zinc diselenite (ZnSe2O5) in Pbcn, Zn_i defect; DFT-HSE06 (remark: further charges may be stable); (+2/0) transition level above the valence band: 2.19 eV; (+2/0) transition level below the conduction band: 2.22 eV